Compound & Symmetry & Functional & Result \\
\hline
Ni$_2$RuCu & P4/mmm, no. 123 & r²SCAN & interband part of Im ε(ω) at a photon energy of 3 eV 16; interband part of Im ε(ω) at a photon energy of 5 eV 5.2 \\
La$_{12}$MgNi$_6$ & Im-3, no. 204 & r²SCAN & interband part of Im ε(ω) at a photon energy of 0.5 eV 91; interband part of Im ε(ω) at a photon energy of 0.75 eV 62; interband part of Im ε(ω) at a photon energy of 1 eV 49; interband part of Im ε(ω) at a photon energy of 1.25 eV 36; interband part of Im ε(ω) at a photon energy of 1.5 eV 27; interband part of Im ε(ω) at a photon energy of 2 eV 16 \\
Y2Pd2B2CN & P4mm & r²SCAN & interband part of Im ε(ω) at a photon energy of 3 eV 9.9; interband part of Im ε(ω) at a photon energy of 5 eV 5.3 \\
CaAg$_6$Ga$_2$ & P4/mmm, no. 123 & r²SCAN & interband part of Im ε(ω) at a photon energy of 3 eV 4.4; interband part of Im ε(ω) at a photon energy of 5 eV 4.6 \\
Ag$_3$Sb & Pmmn, no. 59 & r²SCAN & interband part of Im ε(ω) at a photon energy of 0.5 eV 43; interband part of Im ε(ω) at a photon energy of 0.75 eV 30; interband part of Im ε(ω) at a photon energy of 1 eV 40; interband part of Im ε(ω) at a photon energy of 1.25 eV 42; interband part of Im ε(ω) at a photon energy of 1.5 eV 30; interband part of Im ε(ω) at a photon energy of 2 eV 28 \\
Mg4AgZn & I422 & r²SCAN & interband part of Im ε(ω) at a photon energy of 3 eV 4.8; interband part of Im ε(ω) at a photon energy of 5 eV 1.0 \\
BaSrCa$_2$Pd & P4/mmm, no. 123 & r²SCAN & interband part of Im ε(ω) at a photon energy of 3 eV 4.3; interband part of Im ε(ω) at a photon energy of 5 eV 2.3 \\
PtSi$_2$ & Pnnm, no. 58 & r²SCAN & interband part of Im ε(ω) at a photon energy of 3 eV 20; interband part of Im ε(ω) at a photon energy of 5 eV 13 \\
D024 TiPd$_3$ & - & r²SCAN & interband part of Im ε(ω) at a photon energy of 3 eV 26; interband part of Im ε(ω) at a photon energy of 5 eV 6.2 \\
Pt$_8$Al & I4/mmm, no. 139 & r²SCAN & interband part of Im ε(ω) at a photon energy of 0.5 eV 113; interband part of Im ε(ω) at a photon energy of 0.75 eV 68; interband part of Im ε(ω) at a photon energy of 1 eV 46; interband part of Im ε(ω) at a photon energy of 1.25 eV 36; interband part of Im ε(ω) at a photon energy of 1.5 eV 26; interband part of Im ε(ω) at a photon energy of 2 eV 21 \\
BaRhZn$_2$ & R-3m, no. 166 & r²SCAN & interband part of Im ε(ω) at a photon energy of 3 eV 5.8; interband part of Im ε(ω) at a photon energy of 5 eV 4.5 \\
La$_2$YScS$_4$ & P2/m, no. 10 & r²SCAN & interband part of Im ε(ω) at a photon energy of 3 eV 1.8; interband part of Im ε(ω) at a photon energy of 5 eV 5.3 \\
Ti7As2S2 & Imm2 & r²SCAN & interband part of Im ε(ω) at a photon energy of 0.5 eV 72; interband part of Im ε(ω) at a photon energy of 0.75 eV 57; interband part of Im ε(ω) at a photon energy of 1 eV 42; interband part of Im ε(ω) at a photon energy of 1.25 eV 33; interband part of Im ε(ω) at a photon energy of 1.5 eV 29; interband part of Im ε(ω) at a photon energy of 2 eV 22 \\
Th$_2$IrAs$_2$ & P6$_3$/mmc, no. 194 & r²SCAN & interband part of Im ε(ω) at a photon energy of 3 eV 13; interband part of Im ε(ω) at a photon energy of 5 eV 9.4 \\
NbRh$_6$Ga$_5$ & Immm, no. 71 & r²SCAN & interband part of Im ε(ω) at a photon energy of 0.5 eV 37; interband part of Im ε(ω) at a photon energy of 0.75 eV 28; interband part of Im ε(ω) at a photon energy of 1 eV 31; interband part of Im ε(ω) at a photon energy of 1.25 eV 24; interband part of Im ε(ω) at a photon energy of 1.5 eV 20; interband part of Im ε(ω) at a photon energy of 2 eV 22 \\
Ca$_2$Ir$_3$AuGe$_4$ & P-4m2, no. 115 & r²SCAN & interband part of Im ε(ω) at a photon energy of 0.5 eV 76; interband part of Im ε(ω) at a photon energy of 0.75 eV 59; interband part of Im ε(ω) at a photon energy of 1 eV 46; interband part of Im ε(ω) at a photon energy of 1.25 eV 39; interband part of Im ε(ω) at a photon energy of 1.5 eV 26; interband part of Im ε(ω) at a photon energy of 2 eV 9.2 \\
HfTaAl2 & P4/mmm & r²SCAN & interband part of Im ε(ω) at a photon energy of 0.5 eV 27; interband part of Im ε(ω) at a photon energy of 0.75 eV 36; interband part of Im ε(ω) at a photon energy of 1 eV 33; interband part of Im ε(ω) at a photon energy of 1.25 eV 26; interband part of Im ε(ω) at a photon energy of 1.5 eV 22; interband part of Im ε(ω) at a photon energy of 2 eV 17 \\
MgZr$_2$Cu$_6$ & P6/mmm, no. 191 & r²SCAN & interband part of Im ε(ω) at a photon energy of 3 eV 12; interband part of Im ε(ω) at a photon energy of 5 eV 6.9 \\
Ru4Al3Ge & Pmmm & r²SCAN & interband part of Im ε(ω) at a photon energy of 3 eV 14; interband part of Im ε(ω) at a photon energy of 5 eV 6.4 \\
ErNiSi2 & Cmcm & r²SCAN & interband part of Im ε(ω) at a photon energy of 0.5 eV 45; interband part of Im ε(ω) at a photon energy of 0.75 eV 24; interband part of Im ε(ω) at a photon energy of 1 eV 17; interband part of Im ε(ω) at a photon energy of 1.25 eV 15; interband part of Im ε(ω) at a photon energy of 1.5 eV 16; interband part of Im ε(ω) at a photon energy of 2 eV 17 \\
SrMgCu2Zn2 & P-3m1 & r²SCAN & interband part of Im ε(ω) at a photon energy of 0.5 eV 19; interband part of Im ε(ω) at a photon energy of 0.75 eV 12; interband part of Im ε(ω) at a photon energy of 1 eV 22; interband part of Im ε(ω) at a photon energy of 1.25 eV 19; interband part of Im ε(ω) at a photon energy of 1.5 eV 18; interband part of Im ε(ω) at a photon energy of 2 eV 12 \\
BaMg$_4$Cu & Pmma, no. 51 & r²SCAN & interband part of Im ε(ω) at a photon energy of 0.5 eV 84; interband part of Im ε(ω) at a photon energy of 0.75 eV 43; interband part of Im ε(ω) at a photon energy of 1 eV 33; interband part of Im ε(ω) at a photon energy of 1.25 eV 27; interband part of Im ε(ω) at a photon energy of 1.5 eV 22; interband part of Im ε(ω) at a photon energy of 2 eV 16 \\
Ba$_2$RuPtGa$_6$ & R-3m, no. 166 & r²SCAN & interband part of Im ε(ω) at a photon energy of 3 eV 17; interband part of Im ε(ω) at a photon energy of 5 eV 6.3 \\
Y$_3$Ag$_3$In$_8$ & Immm, no. 71 & r²SCAN & interband part of Im ε(ω) at a photon energy of 0.5 eV 66; interband part of Im ε(ω) at a photon energy of 0.75 eV 48; interband part of Im ε(ω) at a photon energy of 1 eV 44; interband part of Im ε(ω) at a photon energy of 1.25 eV 38; interband part of Im ε(ω) at a photon energy of 1.5 eV 37; interband part of Im ε(ω) at a photon energy of 2 eV 27 \\
FeZnSb$_2$ & P-3m1, no. 164 & r²SCAN & interband part of Im ε(ω) at a photon energy of 0.5 eV 64; interband part of Im ε(ω) at a photon energy of 0.75 eV 43; interband part of Im ε(ω) at a photon energy of 1 eV 37; interband part of Im ε(ω) at a photon energy of 1.25 eV 37; interband part of Im ε(ω) at a photon energy of 1.5 eV 33; interband part of Im ε(ω) at a photon energy of 2 eV 25 \\
Ta$_6$RuRh & I4/mmm, no. 139 & r²SCAN & interband part of Im ε(ω) at a photon energy of 0.5 eV 98; interband part of Im ε(ω) at a photon energy of 0.75 eV 72; interband part of Im ε(ω) at a photon energy of 1 eV 54; interband part of Im ε(ω) at a photon energy of 1.25 eV 40; interband part of Im ε(ω) at a photon energy of 1.5 eV 35; interband part of Im ε(ω) at a photon energy of 2 eV 22 \\
Ca3Co4Ga4 & I-43m & r²SCAN & interband part of Im ε(ω) at a photon energy of 0.5 eV 63; interband part of Im ε(ω) at a photon energy of 0.75 eV 43; interband part of Im ε(ω) at a photon energy of 1 eV 36; interband part of Im ε(ω) at a photon energy of 1.25 eV 31; interband part of Im ε(ω) at a photon energy of 1.5 eV 22; interband part of Im ε(ω) at a photon energy of 2 eV 16 \\
CaMgBi & I4/mmm, no. 139 & r2SCAN+rVV10 & interband part of Im ε(ω) at a photon energy of 3 eV 20; interband part of Im ε(ω) at a photon energy of 5 eV 7.8 \\
YPd3As2 & P-3m1 & r²SCAN & interband part of Im ε(ω) at a photon energy of 3 eV 9.9; interband part of Im ε(ω) at a photon energy of 5 eV 7.1 \\
ordered ZnIn$_{0.5}$Ga$_{1.5}$ & C2/m, no. 12 & r²SCAN & interband part of Im ε(ω) at a photon energy of 0.5 eV 123; interband part of Im ε(ω) at a photon energy of 0.75 eV 89; interband part of Im ε(ω) at a photon energy of 1 eV 77; interband part of Im ε(ω) at a photon energy of 1.25 eV 65; interband part of Im ε(ω) at a photon energy of 1.5 eV 54; interband part of Im ε(ω) at a photon energy of 2 eV 35 \\
ordered Ba$_{0.5}$Sr$_{0.5}$Zn & P4/mmm, no. 123 & r²SCAN & interband part of Im ε(ω) at a photon energy of 0.5 eV 68; interband part of Im ε(ω) at a photon energy of 0.75 eV 45; interband part of Im ε(ω) at a photon energy of 1 eV 27; interband part of Im ε(ω) at a photon energy of 1.25 eV 15; interband part of Im ε(ω) at a photon energy of 1.5 eV 11; interband part of Im ε(ω) at a photon energy of 2 eV 11 \\
Cu$_2$SF & R-3m, no. 166 & r²SCAN & interband part of Im ε(ω) at a photon energy of 3 eV 2.2; interband part of Im ε(ω) at a photon energy of 5 eV 3.2 \\